Computed values

At the HSE06 with spin-orbit coupling level, Bi2PTe3IBr2 (space group Cm) shows a HSE06 spin splitting at the conduction band minimum of 182 meV, a linear-in-k spin-splitting parameter of the conduction band edge from HSE06 of 2.60 eV Å, a proportion of Rashba-type spin texture at the CB edge calculated with HSE06 of 99 %, a single-axis share of the spin texture at the conduction band minimum in HSE06 of 61 %, an overall uniaxial spin fraction at the conduction band minimum in HSE06 of 61 % and a ΔE$_{valley}$ (VBM, HSE06) of 0.000 meV.